Computed values

We ran r2SCAN+rVV10 on Ba3N2Ra3Sb2 (P-6m2, #187) and found that its power loss per hot electron to polar optical phonons is 2.323 eV/ps, its mean time between polar phonon emissions by a hot electron is 9.9 fs, its effective mass m* of hot electrons is 0.505 m_e, its energy relaxation rate of a hot hole from polar optical phonon (POP) scattering is 2.170 eV/ps, its inverse POP emission rate of hot holes is 10.4 fs and its effective mass of hot holes is 0.518 m_e.